DFT results

r2SCAN+U+rVV10 run on TlCoCrCl6 (space group C2, no. 5) finished: hole eff. mass (c direction) = 0.63 m0, mh* along b = 1.4 m0, effective hole mass parallel to a = 1.4 m0
r2SCAN run on V3S (space group I-42m, no. 121) finished: temperature coefficient of resistivity at room temperature = 0.39 % per K, volume resistivity at 77 K = 20 μΩ-cm, resistivity of a 8 nm nanowire along the most favorable of the three axes at room temperature = 140 μΩ-cm, current-weighted MFP at room temperature = 1.3 nm, Drude relaxation time at room temperature = 6.9 fs, κe (Wiedemann–Franz, 300 K) = 3.9 W m-1 K-1
r2SCAN run on Mg3Rh2Pd (space group Cmmm, no. 65) finished: optical dielectric constant (real part, 633 nm) = -6.8, imaginary relative permittivity (2nk) at 633 nm = 18
r2SCAN run on ScPtZn2 (space group Fm-3m, no. 225) finished: plasma energy = 5.40 eV, rms electron group velocity at EF = 7.27 ×10⁵ m/s, interconnect figure of merit ρλ = 12.5 ×10⁻¹⁶ Ω m²
HSE06 run on CsK2RhO4 (space group I-42m, no. 121) finished: computed direct band gap = 2.57 eV, computed band gap with SOC = 2.54 eV
r2SCAN+rVV10 run on K2Sc2PaS6 (space group C2/m, no. 12) finished: hole effective mass at 2° from the a axis = 15 m0, mh* along b = 26 m0
HSE06 run on Cu2GeTe3 (010) surface (space group Imm2, no. 44), 12.6 Å film finished: computed energy gap = 0.00 eV
r2SCAN run on Cu2O3 (space group Fdd2, no. 43) finished: maximum e33 over all directions = 0.29 C/m², longitudinal d_max = 3.6 pC/N, highest shear-mode piezoelectric charge coefficient = 5.3 pC/N, abs(dh) = 0.5 pC/N, maximum longitudinal g coefficient = 33.2 mV m/N, (k_t²)_max = 0.4 %
r2SCAN+rVV10 run on C9H10BrIO (space group P-1, no. 2) finished: ΔEf = -0.08 eV/atom
r2SCAN+rVV10 run on PmOI (space group P4/nmm) finished: Pm–O nearest-neighbor distance = 2.32 Å, Pm–I nearest-neighbor distance = 3.42 Å
r2SCAN+rVV10 run on KBeAlTe3 (space group C2/c, no. 15) finished: volume = 30.6 Å^3/atom
PBEsol run on Hf4BC3 (space group Pm-3m, no. 221), neutral Vac_Hf defect (next to 6 C), 32-atom cell finished: DOS near EF (about ±0.4 eV) = 0.346 states/eV per atom
r2SCAN+rVV10 run on C18H16N2S2 (space group P21/c, no. 14) finished: energy above the convex hull = 191 meV atom⁻¹, cohesive energy (E_coh) = 5.04 eV/atom, ρ = 1.48 g cm⁻³
HISS run on RuCuBi2O6 (space group R3) (remark: not the ground state; doubtful) finished: computed energy gap = 1.65 eV
r2SCAN+rVV10 run on InCl (space group Cmcm, no. 63) finished: energy above the convex hull = 7 meV atom⁻¹, cohesive energy (E_coh) = 2.98 eV/atom, ρ = 4.44 g cm⁻³ [experimental value: density 4.18 g/cm³ (red, 298 K); InCl (P213): cohesive energy 2.95 eV per atom]
r2SCAN run on NdMnSi2 (space group Cmcm, no. 63) finished: single-crystal elastic constant C44 = 77.7 GPa, single-crystal elastic constant C55 = 75.7 GPa, single-crystal elastic constant C66 = 83.6 GPa
PBEsol run on Cs2HgI (space group Cmcm, no. 63) (remark: doubtful) finished: DOS near EF (about ±0.2 eV) = 0.383 states/eV per atom
r2SCAN run on La6Fe2Zn (space group Immm, no. 71) finished: total magnetic moment per atom = 0.02 μB/atom
r2SCAN run on CuPt-ordered GaAlAs2 (space group R3m) finished: lowest optical-branch frequency at the BZ center (negative for an imaginary mode) = 70.80 cm^-1, isotropic average of the lattice thermal conductivity tensor at room temperature = 42.95 W m-1 K-1, in-plane (⊥ c) lattice thermal conductivity at room temperature = 45.19 W m-1 K-1, lattice thermal conductivity parallel to c (300 K) = 38.47 W m-1 K-1, mean κ_lat of the monoisotopic crystal at room temperature = 43.77 W m-1 K-1 [experimental value: Al0.5Ga0.5As (alloy, F-43m): thermal conductivity 11 W/(m K) (alloy)]
r2SCAN run on Sc3Ge7 (space group Cmmm) finished: Eliashberg coupling constant λ = 0.52, relative contribution of the three lowest phonon branches to λ = 16 %, SC transition temperature (Tc) = 1.4 K, anisotropic superconducting transition temperature = 1.5 K, critical temperature Tc estimated with McMillan's equation = 1.6 K, superconducting transition temperature from the Allen–Dynes formula = 1.6 K
r2SCAN run on MnAu2 (space group I4/mmm, no. 139) finished: total magnetic moment per atom = 1.40 μB/atom [experimental value: saturation moment per atom 1.16 μB (tetragonal, in a saturating field, field-induced ferromagnetic state, extrapolated to infinite field and 0 K, magnetization)]
r2SCAN run on Y6As5S (space group C2/m), Sc substituting for Y (site 2 of 2), 1 in 18 finished: DOS near EF (about ±0.4 eV) = 0.169 states/eV per atom
r2SCAN run on Sc4Rh7Ge6 (space group Im-3m, no. 229), neutral Vac_Sc defect, Sc-rich finished: formation energy E_f = 4.00 eV
r2SCAN+rVV10 run on ordered CdTe0.25S0.75 (space group R3m, no. 160), at 300 K finished: cubic-to-harmonic force ratio in percent at classical thermal displacements = 24, four-phonon share of heat-carrying phonon scattering in per cent = 32, off-diagonal contribution to lattice thermal conductivity in percent = 3